DFT results

Sc3IrO in R-3c | r²SCAN | total spin moment 0.56 μB/formula unit
CuSiF6 (copper silicofluoride) in R-3 | r²SCAN (remark: another spin order may be lower) | net magnetic moment 1.00 μB per formula unit
TiWC2 in I41/amd | r²SCAN | magnetic moment 0.00 μB per formula unit
Ba2CoGeO6 in C2 | r²SCAN+U | total magnetic moment 0.00 μB per formula unit